Computed values

Sc2RhSi3 (Cm); r²SCAN; interband imaginary permittivity ε″ at 3 eV 15; interband imaginary permittivity ε″ at 5 eV 10